Calculations on CdHg₂MgS₄ (I4̄2m) with r²SCAN+rVV10 yield a bulk over shear modulus of 4.05, a longitudinal sound speed of 3.82 km/s, a transverse sound speed of 1.65 km/s, a mean sound speed of 1.86 km/s, a Debye temperature of 190 K and a minimum lattice thermal conductivity of 0.47 W/(m K).
Calculations on BaMg2AgSi (I4mm) with PBEsol yield an energy of formation of -0.31 eV per atom.
With r2SCAN, we obtain for Li₄OBr₂ (I4/mmm) (+2.25% [110] uniaxial strain) a lowest optical phonon at the zone centre (negative if imaginary) of 82.79 cm⁻¹.
Calculations on the (211) surface of MoSi2-type Au2Al (I4/mmm) with PBEsol yield a work function of 4.69 eV.
Calculations on a germanium divacancy (V_{Ge}–V_{Ge}) in zinc blende SiGe (F4̄3m) (long-range-ordered alloy) with r2SCAN (remark: v_Ge–v_Ge(-1) can rearrange into a lower defect; v_Ge(0) can rearrange into a lower defect; v_Ge(-1) can rearrange into a lower defect) yield a binding energy (positive if they attract) (v_Ge(-1) + v_Ge(0) → v_Ge–v_Ge(-1)) of 1.53 eV.
Calculations on Ba2ZrVO6 (I4/mmm) with HSE06 yield a sizes of the largest moments within atomic spheres (V) of 0.78 μB.
Calculations on C₆H₁₄N₄ (C2/c) with r²SCAN+rVV10 yield a mean electron mass of 4.60 electron masses.
With r2SCAN, we obtain for AlPt₂ (I4/mmm) a bulk modulus of 219 GPa.
Calculations on the (1 0 0) face of natisite-type TiNa₂GeO₅ (half a layer of Na termination above O) with r2SCAN yield a filled surface states above valence top of 0.43 eV, an empty surface states below conduction bottom of 0.12 eV and a tensile surface stress averaged over directions of 1.9 N/m.
Calculations on VCuCs₂Se₄ (Fddd) with r²SCAN+rVV10 yield a theoretical least direct gap of 1.49 eV.
Calculations on KIn2TaSe4 (I-42m) with DD-r²SCANH yield a theoretical band gap of 2.69 eV.
Calculations on Ca2BeSi2O7 (P-421m) with r2SCAN yield a gap slope with pressure of 36.3 meV/GPa, a theoretical gap slope with log volume of -4.28 eV, a theoretical least direct gap slope with log volume of -4.64 eV and a hydrostatic bulk modulus of 118 GPa.
With HSE06, we obtain for Ru₃Ti (P6₃/mmc) an energy of formation of -0.24 eV per atom.
Calculations on Sn₂MgLa (P4/mmm) with r2SCAN yield an energy of formation of -0.57 eV per atom.
With mTASK, we obtain for CdCa₂Se₂F₂ (P4̄m2) (remark: doubtful) a hole mass (harmonic mean over directions) of 0.972 m_e.
Calculations on Ag₂BaSiTeSe₃ (P1) with HSE06 yield a theoretical least direct gap of 1.14 eV, a theoretical band gap with spin-orbit coupling of 1.14 eV and a theoretical least direct gap with spin-orbit coupling of 1.14 eV.
With r2SCAN, we obtain for CsCdPO4 (P21) (remark: signs depend on the cell's orientation) a piezoelectric stress coefficient (e34) of 0.12 C/m² and a piezoelectric stress coefficient (e36) of 0.08 C/m².
Calculations on C₂H₆K₃O₈P (P1̄) with r²SCAN and r²SCAN+rVV10 yield an electronic permittivity of 2.26, an ionic permittivity of 2.55, a refractive index of 1.50, a birefringence of 0.061, a reflectance below the gap of 0.040 and an electronic polarisability of 16.7 Å³ per formula unit.
Calculations on V2MoRh3 (P4/mmm) with r2SCAN yield a volume of 13.8 Å³ per atom.
With r²SCAN+rVV10, we obtain for Sc4Bi2SbSe (P2/m) (remark: metallic, and in good metals electrons carry most of the heat) a bulk over shear modulus of 1.66, a longitudinal sound speed of 4.39 km/s, a transverse sound speed of 2.54 km/s, a mean sound speed of 2.82 km/s, a Debye temperature of 288 K and a minimum lattice thermal conductivity of 0.62 W/(m K).
With r2SCAN, we obtain for CoCe₂Si₃ (P6/mmm) an energy of formation of -0.74 eV per atom.
Calculations on the (0 0 1) face of CuYCaSe₃ (Cmcm) (half a layer of CaCuSe termination above Se, from the bulk band edges) with r2SCAN yield a surface ionization energy of 5.19 eV.
Calculations on OsTl₂Br₆ (I4/mmm) with r²SCAN+rVV10 yield an energy above hull of 0.0 meV/atom, a cohesive energy of 3.06 eV/atom, a density of 6.79 g/cm³ and a formation energy with spin-orbit coupling of -0.552 eV/atom.
With r²SCAN+rVV10, we obtain for RbNaPu2Cl8 (P2/m) an electron density of states mass of 18 m_e, an effective density of conduction states at 300 K of 1.9e+21 per cm³, a distance to the next conduction band of its spin of 0.20 eV, a hole density of states mass of 32 m_e, an effective density of valence states at 300 K of 4.6e+21 per cm³ and a distance to the next valence band of its spin of 0.09 eV.